First-principles data

With r²SCAN+SOC, we obtain for electron carriers in BaPdF4 [I4/mcm] a thermoelectric power at 300 K and a carrier density of 1e+18 cm⁻³ of -645 μV/K, a thermoelectric power at 300 K and a carrier density of 1e+19 cm⁻³ of -447 μV/K, a thermoelectric power at 300 K and a carrier density of 1e+20 cm⁻³ of -254 μV/K and a thermoelectric power at 300 K and a carrier density of 1e+21 cm⁻³ of -98 μV/K.
With HSE06+SOC, we obtain for electron carriers in Bi3InO6 [R-3] a thermoelectric power at 300 K and a carrier density of 1e+18 cm⁻³ of -614 μV/K, a thermoelectric power at 300 K and a carrier density of 1e+19 cm⁻³ of -416 μV/K, a thermoelectric power at 300 K and a carrier density of 1e+20 cm⁻³ of -223 μV/K and a thermoelectric power at 300 K and a carrier density of 1e+21 cm⁻³ of -83 μV/K.
Calculations on hole carriers in ordered GeSe0.25S0.75 [Pm] with r²SCAN+SOC (remark: The undoped crystal's own electrons and holes change the coefficient by 10 μV/K or more up to 10¹⁹ per cm³ at 900 K, and the second set's often at heavier doping and lower temperature too. Those values hang on the gap, and on giving electrons and holes the same relaxation time. r2SCAN usually makes a gap too narrow. HSE06 gives these bands a gap of 1.05 eV) yield a thermoelectric power at 300 K and a carrier density of 1e+18 cm⁻³ of 506 μV/K, a thermoelectric power at 300 K and a carrier density of 1e+19 cm⁻³ of 314 μV/K, a thermoelectric power at 300 K and a carrier density of 1e+20 cm⁻³ of 154 μV/K and a thermoelectric power at 300 K and a carrier density of 1e+21 cm⁻³ of 67 μV/K.
Calculations on electron carriers in dolomite-type MgSn(BO3)2 with r²SCAN+SOC yield a thermoelectric power at 300 K and a carrier density of 1e+18 cm⁻³ of -456 μV/K, a thermoelectric power at 300 K and a carrier density of 1e+19 cm⁻³ of -262 μV/K, a thermoelectric power at 300 K and a carrier density of 1e+20 cm⁻³ of -99 μV/K and a thermoelectric power at 300 K and a carrier density of 1e+21 cm⁻³ of -29 μV/K.
Calculations on electron carriers in Sr3O(CO4) [I4/mcm] with r²SCAN+SOC yield a thermoelectric power at 300 K and a carrier density of 1e+18 cm⁻³ of -738 μV/K, a thermoelectric power at 300 K and a carrier density of 1e+19 cm⁻³ of -539 μV/K, a thermoelectric power at 300 K and a carrier density of 1e+20 cm⁻³ of -341 μV/K and a thermoelectric power at 300 K and a carrier density of 1e+21 cm⁻³ of -143 μV/K.
Calculations on holes in LaGaO3 [Pm-3m] with HSE06+SOC yield a thermoelectric power at 300 K and a carrier density of 1e+18 cm⁻³ of 820 μV/K, a thermoelectric power at 300 K and a carrier density of 1e+19 cm⁻³ of 622 μV/K, a thermoelectric power at 300 K and a carrier density of 1e+20 cm⁻³ of 427 μV/K and a thermoelectric power at 300 K and a carrier density of 1e+21 cm⁻³ of 248 μV/K.
With HSE06+SOC, we obtain for electrons in CaZrTeO6 [P-31c] a thermoelectric power at 300 K and a carrier density of 1e+18 cm⁻³ of -526 μV/K, a thermoelectric power at 300 K and a carrier density of 1e+19 cm⁻³ of -332 μV/K, a thermoelectric power at 300 K and a carrier density of 1e+20 cm⁻³ of -167 μV/K and a thermoelectric power at 300 K and a carrier density of 1e+21 cm⁻³ of -42 μV/K.
Calculations on holes in CdZn3Se4 [Amm2] with r²SCAN+SOC yield a thermoelectric power at 300 K and a carrier density of 1e+18 cm⁻³ of 467 μV/K, a thermoelectric power at 300 K and a carrier density of 1e+19 cm⁻³ of 280 μV/K, a thermoelectric power at 300 K and a carrier density of 1e+20 cm⁻³ of 134 μV/K and a thermoelectric power at 300 K and a carrier density of 1e+21 cm⁻³ of 47 μV/K.
Calculations on electron carriers in ordered Sr0.25Ca0.75S [Cmmm] with HSE06+SOC yield a thermoelectric power at 300 K and a carrier density of 1e+18 cm⁻³ of -495 μV/K, a thermoelectric power at 300 K and a carrier density of 1e+19 cm⁻³ of -300 μV/K, a thermoelectric power at 300 K and a carrier density of 1e+20 cm⁻³ of -126 μV/K and a thermoelectric power at 300 K and a carrier density of 1e+21 cm⁻³ of -31 μV/K.
With HSE06+SOC, we obtain for hole carriers in TaTc [Pm-3m] a thermoelectric power at 300 K and a carrier density of 1e+18 cm⁻³ of 4 μV/K, a thermoelectric power at 300 K and a carrier density of 1e+19 cm⁻³ of 4 μV/K, a thermoelectric power at 300 K and a carrier density of 1e+20 cm⁻³ of 4 μV/K and a thermoelectric power at 300 K and a carrier density of 1e+21 cm⁻³ of 4 μV/K.
With HSE06+SOC, we obtain for electron carriers in CrB-type TaB a thermoelectric power at 300 K and a carrier density of 1e+18 cm⁻³ of -13 μV/K, a thermoelectric power at 300 K and a carrier density of 1e+19 cm⁻³ of -13 μV/K, a thermoelectric power at 300 K and a carrier density of 1e+20 cm⁻³ of -13 μV/K and a thermoelectric power at 300 K and a carrier density of 1e+21 cm⁻³ of -12 μV/K.
Calculations on electron carriers in Mg4B6O12S [I-43m] with r²SCAN+SOC yield a thermoelectric power at 300 K and a carrier density of 1e+18 cm⁻³ of -406 μV/K, a thermoelectric power at 300 K and a carrier density of 1e+19 cm⁻³ of -215 μV/K and a thermoelectric power at 300 K and a carrier density of 1e+20 cm⁻³ of -70 μV/K.
With HSE06+SOC, we obtain for hole carriers in o-Zr3N4 a thermoelectric power at 300 K and a carrier density of 1e+18 cm⁻³ of 465 μV/K, a thermoelectric power at 300 K and a carrier density of 1e+19 cm⁻³ of 271 μV/K, a thermoelectric power at 300 K and a carrier density of 1e+20 cm⁻³ of 111 μV/K and a thermoelectric power at 300 K and a carrier density of 1e+21 cm⁻³ of 42 μV/K.
With r²SCAN+SOC, we obtain for hole carriers in GeAs2-type SiP2 a thermoelectric power at 300 K and a carrier density of 1e+18 cm⁻³ of 551 μV/K, a thermoelectric power at 300 K and a carrier density of 1e+19 cm⁻³ of 356 μV/K, a thermoelectric power at 300 K and a carrier density of 1e+20 cm⁻³ of 174 μV/K and a thermoelectric power at 300 K and a carrier density of 1e+21 cm⁻³ of 44 μV/K.
Calculations on hole carriers in Sr2Zn3O5 [Immm] with HSE06+SOC yield a thermoelectric power at 300 K and a carrier density of 1e+18 cm⁻³ of 633 μV/K, a thermoelectric power at 300 K and a carrier density of 1e+19 cm⁻³ of 435 μV/K, a thermoelectric power at 300 K and a carrier density of 1e+20 cm⁻³ of 237 μV/K and a thermoelectric power at 300 K and a carrier density of 1e+21 cm⁻³ of 60 μV/K.
Calculations on hole carriers in Y2MgPtO6 [P21/c] with HSE06+SOC yield a thermoelectric power at 300 K and a carrier density of 1e+18 cm⁻³ of 595 μV/K, a thermoelectric power at 300 K and a carrier density of 1e+19 cm⁻³ of 398 μV/K, a thermoelectric power at 300 K and a carrier density of 1e+20 cm⁻³ of 209 μV/K and a thermoelectric power at 300 K and a carrier density of 1e+21 cm⁻³ of 77 μV/K.